{"compound": "HfTiMo2N2", "space_group": "#74", "method": "MACE-MPA-0 (machine-learned potential)", "conventional cell volume [Å³]": 300.0, "number of formula units Z": 4}
{"compound": "SnGeSi7C3", "space_group": "#8", "method": "PET-OMat-S (machine-learned potential)", "conventional cell volume (24 atoms) [Å³]": 382.5, "volume per atom [Å³]": 15.94}
{"compound": "Ca2Si3", "space_group": "Immm", "method": "HISS", "conventional cell volume (Z = 2) [Å³]": 207.4, "volume per atom [Å³]": 20.74}
{"compound": "Y6Al2O", "space_group": "#225", "method": "r²SCAN", "conventional cell volume [Å³]": 875.1, "number of formula units Z": 4}
{"compound": "NbWGe4", "space_group": "C2/m", "method": "PBEsol", "conventional cell volume [Å³]": 184.8, "number of atoms in the cell": 12}
{"compound": "Na3CrO4", "space_group": "Pmn21", "method": "PBE", "conventional cell volume [Å³]": 243.8, "number of formula units Z": 2}
{"compound": "Cs3Ga2F9", "space_group": "#194", "method": "r²SCAN", "conventional cell volume [Å³]": 506.8, "number of atoms in the cell": 28}
{"compound": "Fr2PdPtO4", "space_group": "#38", "method": "PET-MAD-S 1.6 (machine-learned potential)", "conventional cell volume (16 atoms) [Å³]": 403.4}
{"compound": "ZrTiS6", "space_group": "Pm", "method": "LDA", "conventional cell volume [Å³]": 147.4, "number of formula units Z": 1, "volume per atom [Å³]": 18.42}
{"compound": "Mg2SnGeO6", "space_group": "#146", "method": "MACE-MPA-0 (machine-learned potential)", "conventional cell volume (hexagonal axes) [Å³]": 327.1, "number of formula units Z": 3, "volume per atom [Å³]": 10.90}
{"compound": "AgAlO2", "space_group": "P63/mmc", "method": "WC", "conventional cell volume [Å³]": 88.62, "number of formula units Z": 2}
{"compound": "cubic perovskite CsMgCl3", "space_group": "#221", "method": "LDA", "conventional cell volume [Å³]": 121.0, "number of formula units Z": 1, "volume per atom [Å³]": 24.20}